Calculated properties

Within r²SCAN, Tm(SeO3)F [P2_1/c] is found to have an entropy of lattice vibrations at 50 K of 10.8 J/(mol K), an entropy of lattice vibrations at 100 K of 37.2 J/(mol K), an entropy of lattice vibrations at 200 K of 90.6 J/(mol K), an entropy of lattice vibrations at 298 K of 133.2 J/(mol K), an entropy of lattice vibrations at 600 K of 223.8 J/(mol K) and an entropy of lattice vibrations at 1000 K of 297.0 J/(mol K).

BaCoN3 [C2/m] was studied in r²SCAN, where its entropy of lattice vibrations at 50 K equals 18.5 J/(mol K), its entropy of lattice vibrations at 100 K equals 47.5 J/(mol K), its entropy of lattice vibrations at 200 K equals 94.0 J/(mol K), its entropy of lattice vibrations at 298 K equals 129.0 J/(mol K), its entropy of lattice vibrations at 600 K equals 201.5 J/(mol K) and its entropy of lattice vibrations at 1000 K equals 260.5 J/(mol K).